First-principles data

r2SCAN+U predicts that MnMgTeO6 [P-31c] has a magnetic moment per formula unit of 0.00 μB.
HSE06 predicts that CuLaOTe [P4/nmm] has a magnetic moment per formula unit of 0.00 μB.
r2SCAN predicts that NbAs [P-6m2] has a magnetic moment per formula unit of 0.00 μB.
r2SCAN predicts that Cs3TaTe5 [Cmc21] has a magnetic moment per formula unit of 0.26 μB.
AM05 predicts that Co2NbMg [P4/mmm] (remark: other calculations of this phase find no net moment) has a magnetic moment per formula unit of 0.53 μB.
LDA predicts that Cs2MoOCl5 [I4mm] (remark: another spin order may be lower) has a magnetic moment per formula unit of 1.00 μB.
RPBE predicts that CoNiCu2 [P4mm] (remark: another spin order may be lower) has a magnetic moment per formula unit of 2.20 μB.
r2SCAN+U predicts that Ti4Fe9Mg3O24 [P1] has a magnetic moment per formula unit of 0.00 μB.
r2SCANh gives NbTi2Ag2LaO9 [Fmmm] a magnetic moment per formula unit of 0.00 μB.
r2SCAN predicts that Nb2TaCs3O6F6 [Pc] has a magnetic moment per formula unit of 0.00 μB.
r2SCAN gives AuSiAs [Pca21] a magnetic moment per formula unit of 0.00 μB.
PBE predicts that CdHg3Te4 [P-43m] has a magnetic moment per formula unit of 0.00 μB.
r2SCAN predicts that Ni3Au2Al4 [I4/mmm] has a magnetic moment per formula unit of 0.00 μB.
r2SCAN gives VNiSi [F-43m] (remark: another spin order may be lower) a magnetic moment per formula unit of 1.00 μB.
PBE gives Ti2LuB2O [Cmmm] a magnetic moment per formula unit of 0.00 μB.
r2SCAN gives TaTiO4 [Cmmm] a magnetic moment per formula unit of 0.84 μB.